SrPt5P2 in Immm, no. 71 was studied in r²SCAN, where its calculated band gap in the presence of spin-orbit coupling equals 0.00 eV. Rh2Pd2SbAs in P4mm was studied in HSE, where its calculated band gap in the presence of spin-orbit coupling equals 0.00 eV. Ba3Y2ReO9 in P-3m1, no. 164 was studied in r²SCAN, where its calculated band gap in the presence of spin-orbit coupling equals 0.00 eV. Within HSE, Au2SiTe3 in Imm2, no. 44 is found to have a calculated band gap in the presence of spin-orbit coupling of 0.00 eV. Within r²SCAN, Mg2Ir2Ga in Immm, no. 71 is found to have a calculated band gap in the presence of spin-orbit coupling of 0.00 eV. SrNi2IrGa4 in R-3m, no. 166 was studied in r²SCAN, where its calculated band gap in the presence of spin-orbit coupling equals 0.00 eV. Within r²SCAN, Ba3CuOs2O9 in C2/m, no. 12 is found to have a calculated band gap in the presence of spin-orbit coupling of 0.00 eV. Ba2Cu2SbP in P-6m2, no. 187 was studied in HSE, where its calculated band gap in the presence of spin-orbit coupling equals 0.00 eV. KTlAu2Te2 in P-3m1, no. 164 was studied in HSE, where its calculated band gap in the presence of spin-orbit coupling equals 0.00 eV. Within r²SCAN, PtCu5Al6 in Immm, no. 71 is found to have a calculated band gap in the presence of spin-orbit coupling of 0.00 eV. Within HSE, Y2BiP in R-3m, no. 166 is found to have a calculated band gap in the presence of spin-orbit coupling of 0.00 eV. Within B3LYP, TlAu18Al17S36 in P-3m1 is found to have a calculated band gap in the presence of spin-orbit coupling of 2.50 eV, a D_calc of 5.97 g/cc and a signed distance to the hull of all other phases (positive above) of 62 meV per atom. TaVRhPt in Pmmm was studied in r²SCAN, where its calculated band gap in the presence of spin-orbit coupling equals 0.00 eV. Within HSE, ZrNbTe3 in C2/m, no. 12 is found to have a calculated band gap in the presence of spin-orbit coupling of 0.00 eV. Within HSE, BiNb6O10(AsO4)5 in P-4, no. 81 is found to have a calculated band gap in the presence of spin-orbit coupling of 2.97 eV. Within r²SCAN, Sc6Sb2Te3Se in C2/m, no. 12 is found to have a calculated band gap in the presence of spin-orbit coupling of 0.00 eV. Ba2IrBiN in P4/mmm was studied in r2SCAN+rVV10, where its calculated band gap in the presence of spin-orbit coupling equals 0.00 eV. Within HSE, HgAsP in C2, no. 5 is found to have a calculated band gap in the presence of spin-orbit coupling of 0.00 eV. Within r²SCAN, MgNiPt4Ga2 in P4/mmm, no. 123 is found to have a calculated band gap in the presence of spin-orbit coupling of 0.00 eV. CrZrTe4 in P2/m, no. 10 was studied in r2SCAN+rVV10, where its calculated band gap in the presence of spin-orbit coupling equals 0.00 eV. ICl5 in Pm, no. 6 was studied in HSE, where its calculated band gap in the presence of spin-orbit coupling equals 0.00 eV. Within HSE, Ag2SbTeS4 in C2/c, no. 15 is found to have a calculated band gap in the presence of spin-orbit coupling of 0.00 eV. AgGa2Te4 in P-42m was studied in r2SCAN+rVV10, where its calculated band gap in the presence of spin-orbit coupling equals 0.00 eV. SrCu4Au8 in I4/mmm, no. 139 was studied in r²SCAN, where its calculated band gap in the presence of spin-orbit coupling equals 0.00 eV.